crystal, symmetry, functional, unit cell volume [Å³], number of atoms in the cell
CsCaSb, "P4/nmm, no. 129", hybrid DFT (HSE06), 262.9, 6